C22H24S4 (space group P-1) by SevenNet-l3i5+D3(BJ) (machine-learned potential) => cell volume V (Z = 2) 965.4 Å³